DFT results

paraelectric LiNbO3 (space group R-3c)
functional: SevenNet-0 (machine-learned potential)
volume of the unit cell (hexagonal axes, Z = 6): 334.6 Å³

chalcopyrite GaAlP2
functional: DFT-PBE
volume of the unit cell: 334.1 Å³
number of atoms in the cell: 16
volume per atom: 20.88 Å³

K1 Na1 O1 (space group No. 194)
functional: DFT-r2SCAN
volume of the unit cell (Z = 2): 100.6 Å³

Bi1 In5 Mg2 (space group No. 55)
functional: PET-MAD-S 1.6 (machine-learned potential)
volume of the unit cell: 402.2 Å³
number of formula units Z: 2

Au3 Pt1 (space group No. 166)
functional: DFT-r2SCAN
volume of the unit cell (hexagonal axes): 202.6 Å³
number of atoms in the cell: 12

Pt2 Se4 Te2 Ti1 (space group No. 12)
functional: PET-OMat-S (machine-learned potential)
remark: doubtful: it relaxed to a cell whose proportions differ from the given one's by over 8%
volume of the unit cell (Z = 2): 518.9 Å³

Br4 Ca1 Sn1 (space group No. 12)
functional: r2SCAN+rVV10
volume of the unit cell (12 atoms): 396.4 Å³

wurtzite GaN
functional: DFT-PBEsol
volume of the unit cell (4 atoms): 45.52 Å³
volume per atom: 11.38 Å³

Hf2Ta2C3 (space group I4/mmm)
functional: r2SCAN+SOC
volume of the unit cell: 184.6 Å³
number of formula units Z: 2
volume per atom: 13.19 Å³

ZrI3 (space group P63/mcm)
functional: r2SCAN+rVV10
volume of the unit cell: 302.7 Å³
number of atoms in the cell: 8

As3 Be3 Sc1 (space group No. 194)
functional: DFT-r2SCAN
volume of the unit cell (14 atoms): 232.5 Å³

RbCuSe (space group P63/mmc)
functional: DFT-PBEsol
volume of the unit cell: 152.6 Å³
number of atoms in the cell: 6
volume per atom: 25.43 Å³

Hg1 Pd12 Th3 (space group No. 229)
functional: DFT-r2SCAN
volume of the unit cell: 570.2 Å³
number of formula units Z: 2

Ag4 Cu1 La8 Mg2 Zn1 (space group No. 10)
functional: DFT-r2SCAN
volume of the unit cell: 447.2 Å³
number of atoms in the cell: 16

Ba1 Cu2 S1 Se1 (space group No. 62)
functional: r2SCAN+rVV10
volume of the unit cell: 401.4 Å³
number of atoms in the cell: 20

Cu1 Mo1 Rh4 (space group No. 97)
functional: DFT-PBEsol
volume of the unit cell (12 atoms): 169.4 Å³
volume per atom: 14.11 Å³